Calculated properties

1. Tl(NH$_3$)$_2$Br (C2/c): r2SCAN+rVV10 unit cell volume 537.6 Å³, number of formula units Z 4
2. HfZr2Se6 (Immm): GGA-PBE unit-cell volume (Z = 2) 425.3 Å³
3. HfIn$_2$Al intermetallic (I-4m2): LDA volume of the conventional unit cell 156.0 Å³, number of formula units Z 2
4. KTlGe$_2$H$_6$ (Pm): PET-OMat-S (machine-learned potential) unit cell volume (10 atoms) 181.6 Å³
5. NbSnS$_4$ (niobium tin sulfide) (C2/m): PBE+D3(BJ) cell volume 504.4 Å³, number of formula units Z 4
6. PtBiSb (P213): r2SCAN+rVV10 cell volume V 288.5 Å³, number of atoms in the cell 12, volume per atom 24.04 Å³
7. LaSi2TaO8 (I-4m2): r2SCAN+D3(BJ)-ATM cell volume (24 atoms) 281.8 Å³
8. ScFe2Sn2 (Pbcm): GGA-PBE volume of the unit cell 355.6 Å³, number of formula units Z 4
9. corundum-type Ti2O3 (R-3c): MACE-MPA-0 (machine-learned potential) cell volume V (hexagonal axes, 30 atoms) 316.8 Å³, volume per atom 10.56 Å³
10. 1T-PtS$_2$ (P-3m1): optB88-vdW volume of the conventional unit cell (3 atoms) 57.41 Å³
11. K2MgZnSTe2 (Cm): r²SCAN volume of the conventional unit cell (Z = 2) 431.5 Å³
12. spinel CuCr$_2$Se$_4$: GGA-PBEsol cell volume V 1069 Å³, number of formula units Z 8, volume per atom 19.08 Å³
13. wurtzite MgSe: r²SCAN unit cell volume (4 atoms) 104.7 Å³
14. Y$_4$SnGe$_3$O$_{14}$ (R-3m): r²SCAN unit cell volume (hexagonal axes) 758.3 Å³, number of formula units Z 3, volume per atom 11.49 Å³
15. MoBr$_6$Cl$_2$ (P2$_1$/m): r²SCAN unit-cell volume (Z = 2) 588.8 Å³
16. TbLu$_3$Fe$_4$Si$_8$ (terbium lutetium iron silicide) (Pm): r²SCAN volume of the conventional unit cell (16 atoms) 250.9 Å³
17. GaAl$_2$As$_3$ (gallium aluminum arsenide) (P3m1): GFN1-xTB (tight binding) unit cell volume (Z = 1) 134.6 Å³, volume per atom 22.44 Å³
18. GeSi5 (Pbam): r²SCAN volume of the conventional unit cell 506.4 Å³, number of formula units Z 4
19. ordered Sn$_{0.5}$Ge$_{0.5}$O$_2$ (F-43m): MACE-MPA-0 (machine-learned potential) unit cell volume (24 atoms) 613.1 Å³, volume per atom 25.55 Å³
20. Nb$_2$MoGe$_2$ (niobium molybdenum germanide) (P4/mbm): HSE unit cell volume (10 atoms) 160.1 Å³, volume per atom 16.01 Å³
21. La$_2$CdVO$_6$ (lanthanum cadmium vanadium oxide) (P2$_1$/c): PBE+U unit cell volume (Z = 2) 274.6 Å³
22. FePdPt$_2$ intermetallic (P4/mmm): GGA-PBEsol unit-cell volume (4 atoms) 56.89 Å³
23. NiPd$_3$Au$_3$Al intermetallic (Ama2): SevenNet-0 (machine-learned potential) (remark: doubtful: it relaxed to a cell whose proportions differ from the given one's by over 8%) conventional cell volume (Z = 4) 500.8 Å³, volume per atom 15.65 Å³
24. Be$_6$BCl$_3$F$_{12}$ (R-3m): r²SCAN volume of the unit cell (hexagonal axes, 132 atoms) 2111 Å³